DFT results

| Crystal | Space group | System | Theory | Remark | Result |
|---|---|---|---|---|---|
| tetragonal Pb2CdS2Se | I4/mmm, #139 | substitutional Bi impurity at the Pb site, 1 in 10 | DFT (LDA) | doubtful: it includes the strain energy of another functional's geometry | ΔE_sub 0.70 eV |
| tetragonal Rh4Ir5 | I4/mmm, #139 | - | DFT-r2SCAN | - | shear modulus μ 205 GPa; elastic modulus (E) 510 GPa |
| La3AlO6 | Cmc21 | - | DFT-HSE06 | - | total magnetic moment per atom 0.00 μB/atom |
| Sr2Cu2TeSF2 | P4mm | - | DFT-r2SCAN | - | energy above the convex hull 39 meV/atom; cohesive energy 4.49 eV per atom; mass per unit volume 5.54 g cm⁻³; formation enthalpy with spin-orbit coupling -2.192 eV per atom |
| tetragonal Tl2Pd5Se6 | P42/mnm, #136 | - | DFT-r2SCAN | - | bulk modulus B 46 GPa |
| rhombohedral caesium metaborate | R-3c, #167 | - | r2SCAN with spin–orbit coupling | - | VB spin splitting 0.00 meV; coefficient α of the SOC-induced valence-band spin splitting 0.00 eV Å; conduction band spin-splitting energy 0.00 meV; conduction-band spin-splitting constant α 0.00 eV Å |
| monoclinic YSbV2O8 | P2, #3 | - | DFT-HSE06 | - | mean atomic volume 15.0 Å3/atom |
| orthorhombic ZnGaSnSb3 | Imm2, #44 | - | DFT-HSE06 | - | calculated VBM–CBM gap 0.32 eV |
| orthorhombic TaNbRu3 | Cmcm, #63 | - | DFT (LDA) | - | mean density of states in a window of roughly ±0.2 eV centred on EF 0.695 states/eV per atom |
| tetragonal Cs2CaGeO4 | I-4, #82 | (112) face | DFT-r2SCAN | - | surface formation energy 0.66 J m⁻² |
| trigonal Sn5SSe5Te4 | P3m1, #156 | - | DFT-r2SCAN | - | mean density of states in a window of roughly ±0.4 eV centred on EF 0.235 states/eV per atom |
| CuMg6ZnO8 | P4/mmm | - | DFT-r2SCAN | - | magnetization 0.078 T; spin polarisation at the Fermi level -97 % |